According to HSE06 + spin-orbit coupling, CaPt₃O₆ [Cmmm] has an undoped Seebeck coefficient at 600 K in the density-of-states scattering model of 599 μV/K and an undoped Seebeck coefficient at 900 K in the density-of-states scattering model of 532 μV/K.
According to r2SCAN, CaCu₂GaAl [P4/nmm] has a density of states at the Fermi energy of 0.43 per eV per atom.
At the HSE06 level, the (0 0 1) facet of RuGa₃ [P4₂/mnm] (terminated by half a layer of Ga, with Ga beneath, from the bulk band edges) shows a surface electron affinity (EA) of 3.67 eV.
According to dielectric-dependent PBE0, Be₂Tm₂O₅/GaN (remark: a learned potential made the glass; 4f levels left out) has a theoretical electronic band gap of the insulating layer of 6.415 eV.
According to r2SCAN, the (101̄1) facet of Co₃Si [P6₃/mmc] (CoSi-terminated, with 2 Co beneath) has a surface formation energy of 2.15 J m-2.
According to HSE06, Ni₄Mo₄O₁₇(O₂) [P1] has a theoretical band gap of 2.19 eV.
According to rVV10, an atomically thin sheet of Pt₄S₃Se₅ [Pm] (1 layer) has a cleavage energy of 0.50 J m-2.
According to PBEsol, Y₂ScInN₄ [R3m] has a lowest optical-branch frequency at the BZ center (negative for an imaginary mode) of 91.34 cm⁻¹.